Simulation summary

When C2H3AgN6O2 in P21/c is calculated with r²SCAN+rVV10, the elastic constant C44 is 4.7 GPa, the elastic constant C55 is 4.7 GPa, the elastic constant C66 is 27.3 GPa, the elastic constant C15 is 7.8 GPa, the elastic constant C25 is 1.7 GPa and the elastic constant C35 is 0.2 GPa.
We ran r²SCAN+U on NiIrO₄ in P2/c and found that its elastic constant C46 is 11.2 GPa.